Computed values

crystal & space group & functional & remark & result \\
\hline
HfTiBS & No. 160 & PBEsol & - & cell volume (hexagonal axes) 170.1 Å³; number of atoms in the cell 12; volume per atom 14.17 Å³ \\
Li2Zn(CO3)2 & No. 148 & r2SCAN & - & cell volume (hexagonal axes) 300.0 Å³; number of formula units Z 3 \\
Ga2SbAs & I-42d & r2SCAN+rVV10 & - & cell volume 405.8 Å³; number of formula units Z 4; volume per atom 25.36 Å³ \\
Li2ReI6 & No. 162 & r2SCAN+rVV10 & not the ground state & cell volume 295.8 Å³; number of formula units Z 1 \\
Li2(ClO2)(ClO4) & Pmn21 & r2SCAN & - & cell volume 254.8 Å³; number of formula units Z 2 \\
dittmarite-type KNiPO4·H2O & - & r2SCAN+rVV10 & - & cell volume (Z = 2) 209.8 Å³ \\
KGeBiI6 & No. 149 & PET-OMat-S+D3(BJ) (machine-learned potential) & - & cell volume (Z = 1) 386.8 Å³ \\
huntite-type yttrium chromium borate & - & r2SCAN+U & - & cell volume (hexagonal axes) 582.0 Å³; number of formula units Z 3 \\
Zr6GaO & No. 148 & SevenNet-0 (machine-learned potential) & - & cell volume (hexagonal axes) 479.3 Å³; number of formula units Z 3 \\
Ru5Si & No. 10 & HSEsol & - & cell volume 77.86 Å³; number of formula units Z 1; volume per atom 12.98 Å³ \\
demicheleite-(Br) (bismuth sulfide bromide) & - & MS2 & - & cell volume (12 atoms) 340.3 Å³ \\
Ta4W2Ru3 & P-3m1 & PBEsol & - & cell volume 141.8 Å³; number of atoms in the cell 9 \\
thortveitite (scandium disilicate) & No. 12 & r2SCAN & - & cell volume (22 atoms) 254.5 Å³ \\
MnFe2Co9 & No. 123 & MACE-MPA-0 (machine-learned potential) & - & cell volume (Z = 1) 135.2 Å³ \\
RbBaBi & P63/mmc & r2SCAN+rVV10 & - & cell volume (Z = 2) 248.4 Å³ \\
Cu8AgAu & No. 10 & PBEsol & - & cell volume (10 atoms) 126.7 Å³ \\